CaLaY2Te4 (space group P2/m) was studied in r²SCAN+rVV10, where its K0 equals 59 GPa. Within r2SCAN, VFeCoIr (space group Pmmm, no. 47) is found to have an imaginary dielectric function ε2 (interband only) at 0.5 eV of 38, an imaginary dielectric function ε2 (interband only) at 0.75 eV of 30, an imaginary dielectric function ε2 (interband only) at 1 eV of 31, an imaginary dielectric function ε2 (interband only) at 1.25 eV of 35, an imaginary dielectric function ε2 (interband only) at 1.5 eV of 37 and an imaginary dielectric function ε2 (interband only) at 2 eV of 52. Ag on the Sc site in AgScSe2 (space group P-3m1, no. 164) (growth conditions giving the lowest defect formation energy) was studied in r²SCAN with HSE06 band edges (remark: further charges may be stable), where its E_form at the VBM (q = 0) equals 1.24 eV, its E_form at the VBM (q = -1) equals 1.43 eV and its E_form at the VBM (q = -2) equals 1.61 eV. hexagonal ruthenium(0001) covered by cubic PdCu3(111) was studied in r²SCAN+rVV10, where its work of separation (WoS) equals 4.40 J/m^2, its shortest interatomic distance across the interface equals 2.64 Å and its contact potential difference equals -0.30 eV. Within r²SCAN+U, Li2NiTiO4 (space group P2/m, no. 10) is found to have a magnetic moment per atom of 0.00 μB/atom. Within PBEsol, NaHgSbS4 (space group I-4, no. 82) (with the lattice vectors of NaHgPS4) is found to have a softest optical mode frequency at q = 0 (negative if unstable) of 36.31 cm-1, an average high-frequency dielectric constant of 5.665, a static refractive index n(0) averaged over directions of 2.380 and a ne − no of -0.056. Within r²SCAN+DMFT at 600 K with a fixed double counting, Zr3Co2Pd2Sn3 (space group I-4m2, no. 119) (double counting: fixed, bands: r2scan, kelvin: 600) is found to have a magnetic-ion contribution to the states at the poorer edge of the DMFT gap (0 if there is no gap or a wide band sets it) of 0.00 %. Within r²SCAN+rVV10, K2MnZr2S6 (space group C2/m, no. 12) is found to have a dNN(Zr–S) of 2.57 Å, a dNN(Mn–S) of 2.61 Å and a dNN(K–S) of 3.13 Å. Within r2SCAN, CrB-type PrNi is found to have a reflectance at a wavelength of 450 nm of 59 %, a reflectance at a wavelength of 550 nm of 60 %, a reflectance at a wavelength of 633 nm of 58 % and a reflectance at a wavelength of 650 nm of 59 %. Within r2SCAN, SrBOF3 (space group P21/c) is found to have a root mean square displacement (RMSD) of O along the crystallographic a axis at 298 K of 0.126 Å, an rms displacement u_rms of O along [010] at T = 298 K of 0.093 Å, an rms vibrational amplitude of oxygen in the c direction at 298 K of 0.075 Å, a root mean square displacement (RMSD) of F along the crystallographic a axis at 298 K of 0.113 Å, an rms displacement u_rms of F along [010] at T = 298 K of 0.113 Å and an rms vibrational amplitude of fluorine in the c direction at 298 K of 0.110 Å. Within r2SCAN, K3(B12H12)Cl (space group R-3m, no. 166) is found to have an effective hole mass parallel to the ab plane of 3.1 m_0 and a hole eff. mass (c direction) of 6.8 m_0. Cr2CoB2 (space group Cmmm, no. 65) was studied in r2SCAN, where its magnetic moment per atom equals 0.89 μB/atom. Rh4Sb4SeS3 (space group R3, no. 146) (+3% (0001) biaxial strain, out-of-plane dimension fixed) was studied in SCAN0, where its calculated lowest direct band-gap energy E_dir equals 2.652 eV. C54 TiGe2 (1 3 1) (space group Fddd, no. 70) (terminated by TiGe2 over TiGe2) was studied in r2SCAN, where its surface energy equals 1.32 J/m^2. Within r²SCAN with spin–orbit coupling, Sb3AsTe6 (space group P21/m) (remark: The undoped crystal's own electrons and holes change the coefficient by 10 μV/K or more up to 10¹⁹ per cm³ at 300 K, up to 10²⁰ at 600 K and up to 10²⁰ at 900 K, and the second set's often at heavier doping and lower temperature too. Those values, of which some even have their sign reversed, hang on the gap, and on giving electrons and holes the same relaxation time. r2SCAN usually makes a gap too narrow. HSE06 gives these bands a gap of 0.28 eV) is found to have a Seebeck coefficient S of the undoped material at room temperature along the principal axis of lowest conductivity of 35 μV K⁻¹, a Seebeck coefficient S of the undoped material at 600 K along the principal axis of lowest conductivity of 29 μV K⁻¹ and a Seebeck coefficient S of the undoped material at 900 K along the principal axis of lowest conductivity of -58 μV K⁻¹. Ca2SiS4 (space group Ama2, no. 40) was studied in r2SCAN, where its energy above the ground-state hull equals 38 meV/atom, its cohesive energy per atom equals 4.68 eV atom⁻¹ and its volumetric mass density equals 2.47 g cm⁻³.